{"formula": "delafossite AgTaN2", "sg": "R-3m", "xc": "r²SCAN", "unit cell volume (hexagonal axes, 12 atoms) [Å³]": 161.6}
{"formula": "Mg3LuSc2N3O3", "sg": "C2/m", "xc": "r²SCAN+D3(BJ)", "unit cell volume [Å³]": 260.8, "number of atoms in the cell": 24, "volume per atom [Å³]": 10.87}